formula	symmetry	case	method	remark	result	experiment
ZrSe2	R-3m	holes	HSE06 + SOC	-	highest power factor over relaxation time (300 K) 7.1 ×10¹⁰ W/(m K² s); highest power factor over relaxation time (600 K) 20 ×10¹⁰ W/(m K² s); highest power factor over relaxation time (900 K) 35 ×10¹⁰ W/(m K² s)	-
Sn₂AuPd₆	C2/m	-	r²SCAN	-	interband ε2 (3 eV) 8.1; interband ε2 (5 eV) 6.3	-
MnCa₂SrBr₈	P2/m	-	r2SCAN+U+rVV10	-	nearest neighbours (Mn–Br) 2.69 Å; nearest neighbours (Ca–Br) 2.88 Å; nearest neighbours (Sr–Br) 3.00 Å	-
In₂Te₂S	Imm2	n-type carriers	HSE06 + SOC	-	Seebeck coefficient at 300 K (doping 1e+18 per cm³) -263 μV/K; Seebeck coefficient at 300 K (doping 1e+19 per cm³) -100 μV/K; Seebeck coefficient at 300 K (doping 1e+20 per cm³) -79 μV/K	-
(Y₀.₃₇₅La₀.₆₂₅)₂O₃	Ia3̄	random substitutional alloy	HSE	-	calculated band gap with spin-orbit coupling 5.03 eV; calculated least direct gap 5.23 eV; calculated gap bowing 0.69 eV	-
CdGdRbS₃	Cmcm	-	HSE	-	calculated least direct gap 3.64 eV	-
AlGa₂N₃	P4̄m2	neutral gallium-site vacancy (V_Ga) (site 3 of 3), periodic cell with 48 atoms	r2SCAN+D4	-	net spin moment of the cell 3 μB; largest spin moment on one atom 0.558 μB	-
NbRu3	I4/mmm	-	MS0	doubtful: it includes the strain energy of another functional's geometry	energy of formation -0.10 eV/atom	-
NpMgAg₂S₄	P2/m	-	r²SCAN	-	calculated least direct gap 1.03 eV; calculated band gap with spin-orbit coupling 0.90 eV	-
Sn₂NbSe₅S	Cm	-	LDA	doubtful: it includes the strain energy of another functional's geometry	energy of formation -0.49 eV/atom	-
MgIn2O4	Imma	at 600 K	r²SCAN	-	lattice thermal conductivity within one 100 nm grain (a) 5.1 W/(m K); lattice thermal conductivity within one 100 nm grain (b) 5.5 W/(m K); lattice thermal conductivity within one 100 nm grain (c) 4.4 W/(m K)	-
CsZn2I5	C2	-	SCAN	doubtful: it includes the strain energy of another functional's geometry	energy of formation -1.09 eV/atom	-
Nb₄GeC₂As	P6̄m2	-	r²SCAN	-	width of hyperbolic range 0.00 eV; mean interband ε2 from 800 to 2500 nm 35	-
Ni₂CoSc₆	Immm	-	r²SCAN	-	net moment 0.00 μB/atom	-
TlTi₂C MAX phase	-	-	r²SCAN	metallic, and in good metals electrons carry most of the heat	bulk over shear modulus 1.40; longitudinal sound speed 5.58 km/s; transverse sound speed 3.37 km/s; mean sound speed 3.73 km/s; Debye temperature 447 K; minimum lattice thermal conductivity 1.1 W/(m K)	-
ZnTi₂N	Cmcm	-	r2SCAN with the coupling to phonons	-	Sommerfeld coefficient γ in r2SCAN, with any correction for spin-orbit coupling 6.62 mJ/(mol K²)	-
NaTaN2	R-3m	-	r²SCAN	-	field gradient Vzz (Na) -1.02 ×10²¹ V/m²; field gradient's asymmetry (Na) 0.00; quadrupole coupling size (Na) 2.57 MHz; highest NQR line (Na) 1.29 MHz; field gradient Vzz (Ta) 7.27 ×10²¹ V/m²; field gradient's asymmetry (Ta) 0.00	-
NaSH	P2₁/m	-	r2SCAN shifted to the HSE06 gap	-	onset of direct absorption at 1 per μm 4.45 eV; calculated onset above band gap 0.04 eV; onset of direct absorption at 10 per μm 5.26 eV; direct absorption at 589 nm 0.00 per μm; efficiency of an ideal solar cell 0.5 μm thick by direct absorption 0.0 %	-
InBiBa₂Se₅	Cmc2₁	bismuth-on-barium antisite (Bi_Ba), 4a (0, 0.11, 0)	HSE	further charges may be stable	transition level above valence band (+1/0) 1.78 eV; transition level below conduction band (+1/0) 0.00 eV	-
Ta4MnFe3	P4/mmm	-	r²SCAN	-	site moments (Mn) -0.10 μB	-
Y₂C(0001)/Li₂O(111) stack	-	-	r2SCAN+rVV10	this method failed a lab check: work of separation	work of separation 0.235 J/m²	-
MgCaSiO₄ olivine	-	-	PBE+D3	-	bulk modulus 106 GPa	bulk modulus 113 GPa (monticellite, single crystal, pressure derivative assumed 4, static compression XRD)
Ca2ZrSiO6	P4/mmm	2 + 2 superlattice	vdW-DF3-opt1	-	calculated band gap 3.50 eV	-
HgNa₂Cl₄	Cmmm	-	r2SCAN+D3(BJ)	-	volume 24.4 Å³/atom	-